Simulation summary

| Crystal | Space group | Functional | Result |
|---|---|---|---|
| Nb3TaC4 | Pm-3m | SevenNet-0 (machine-learned potential) | unit cell volume 91.07 Å³; number of formula units Z 1 |
| NpYCs2Se4 | P2/m | r²SCAN+rVV10 | unit cell volume 263.9 Å³; number of atoms in the cell 8; volume per atom 32.99 Å³ |
| ZrTa4C5 | I4/mmm | r²SCAN | unit cell volume 228.9 Å³; number of atoms in the cell 20 |
| Na2KH2F | Amm2 | MS0 | unit cell volume (24 atoms) 382.7 Å³ |
| SnZn2SiN4 | Pc | GGA-PBE | unit cell volume 194.9 Å³; number of formula units Z 2 |
| Sn4Ge2PbSi | Cm | PET-OMat-S (machine-learned potential) | unit cell volume (Z = 2) 511.8 Å³ |
| ZnLiP | P6_3mc | WC | unit cell volume 88.25 Å³; number of formula units Z 2 |
| C3H12GaN | R3m | rev-vdW-DF2 | unit cell volume (hexagonal axes) 481.9 Å³; number of atoms in the cell 51 |
| Cu2PrSi2 | I4/mmm | r²SCAN | unit cell volume (Z = 2) 166.0 Å³ |
| Ba2Au6Ge | P-3m1 | r²SCAN | unit cell volume (Z = 1) 211.0 Å³ |
| ε-TiO | - | DFT-LDA | unit cell volume 58.99 Å³; number of formula units Z 3 |
| Sc5CoIn4 | P4/mmm | r²SCAN | unit cell volume (Z = 1) 210.5 Å³; volume per atom 21.05 Å³ |
| AuRu2Y3 | P4/mmm | r²SCAN+rVV10 | unit cell volume (6 atoms) 122.5 Å³ |
| Pd2ThGe2 | I4/mmm | r²SCAN | unit cell volume 189.3 Å³; number of atoms in the cell 10 |
| GaInPAs | P3m1 | GGA-PBEsol | unit cell volume (4 atoms) 96.06 Å³ |
| V2TaTiGe2 | P4mm | LAK | unit cell volume 93.53 Å³; number of atoms in the cell 6 |
| InTc3Sc4 | Pmma | r²SCAN | unit cell volume 294.9 Å³; number of atoms in the cell 16 |
| Pt3Ta | P2_1/m | vdW-DF2 | unit cell volume (Z = 4) 277.3 Å³; volume per atom 17.33 Å³ |
| Sn2VSSe5 | Cm | r²SCAN+rVV10 | unit cell volume 438.7 Å³; number of atoms in the cell 18; volume per atom 24.37 Å³ |
| Ni5TiGe | P4/mmm | r²SCAN | unit cell volume (Z = 1) 84.98 Å³ |
| SnPb2SiP4 | I-4 | GGA-PBEsol | unit cell volume 380.9 Å³; number of formula units Z 2 |
| YAlO3 | I4/mcm | GGA-PBE | unit cell volume 205.2 Å³; number of atoms in the cell 20 |
| AlInTe3 | Cc | r²SCANh | unit cell volume 694.0 Å³; number of atoms in the cell 20 |
| pyrite-type OsSe2 | - | LAK | unit cell volume 220.7 Å³; number of atoms in the cell 12 |
| WIr2O7 | P2_1/c | r²SCAN+rVV10 | unit cell volume 457.6 Å³; number of atoms in the cell 40 |
| 2H-SiC | - | GGA-PBEsol | unit cell volume (Z = 2) 41.97 Å³ |
| Co3Mn3AsP2 | P-6 | GGA-PBEsol | unit cell volume 101.7 Å³; number of formula units Z 1 |
| Ca2Ge | Pnma | r²SCAN+D3 | unit cell volume (12 atoms) 325.8 Å³ |
| Sn3CuPd2 | R-3c | r²SCAN | unit cell volume (hexagonal axes, 36 atoms) 708.8 Å³; volume per atom 19.69 Å³ |
| BaCaPb | Pnma | rev-vdW-DF2 | unit cell volume (Z = 4) 456.7 Å³ |
| Ge3C | P-4m2 | DFT-LDA | unit cell volume (4 atoms) 65.97 Å³; volume per atom 16.49 Å³ |
| Ca4Y2Mn3Al9 | C2/m | r²SCAN | unit cell volume (Z = 2) 746.3 Å³; volume per atom 20.73 Å³ |